- ordered Cd0.25Zn0.75Se in #215: r2SCAN unit cell volume (8 atoms) 193.4 Å³
- F8 Ge1 Sc2 in #129: r²SCAN+rVV10 unit cell volume 356.4 Å³, number of formula units Z 2
- Na2CdZnF6 in Fm-3m: r2SCAN unit cell volume (40 atoms) 582.0 Å³
- Am2 At1 Br3 in #186: r²SCAN+rVV10 unit cell volume 445.9 Å³, number of formula units Z 2
- rhombohedral LaAlO3: PBEsol unit cell volume (hexagonal axes) 323.7 Å³, number of atoms in the cell 30, volume per atom 10.79 Å³
- Cu2SiTe2Se in Cmc21: HSE06 unit cell volume (24 atoms) 587.3 Å³
- Bi3 Ga2 In1 N6 in #156: r2SCAN unit cell volume (12 atoms) 197.6 Å³
- CdIn2S4 in I-4: MACE-MPA-0+D3(BJ) (machine-learned potential) unit cell volume (Z = 2) 356.7 Å³, volume per atom 25.48 Å³